{"formula": "Ag2HgSnTe3S", "sg": "Cm", "xc": "HSE06 with spin-orbit coupling", "Eg (HSE06+SOC) [eV]": 0.40, "HSE06 spin splitting at the valence band maximum [meV]": 129, "VBM k-linear spin-splitting strength (HSE06+SOC) [eV Å]": 1.75, "Rashba contribution to the spin texture at the valence band edge (HSE06) [%]": 50, "single-axis spin fraction at the valence band edge in HSE06 [%]": 99, "overall uniaxial spin fraction at the valence band maximum in HSE06 [%]": 82}